Computed values

Task: estimate the PBEsol+DMFT result for IrNi5 (space group C2/m) (+0.8% uniaxial strain along [001]).
Answer: Sommerfeld coefficient γ 44.130 mJ/(mol K²)

Q: What does PBEsol+DMFT give for Ca₂RuGa₃ (space group R-3m)?
A: The Sommerfeld coefficient γ is 9.426 mJ/(mol K²).

Q: What does PBEsol+DMFT give for Co₂Au₂InSb (space group P-6m2)?
A: The Sommerfeld coefficient γ is 24.276 mJ/(mol K²).

Q: What does PBEsol+DMFT give for TaMo₃ (space group Immm)?
A: The Sommerfeld coefficient γ is 5.252 mJ/(mol K²).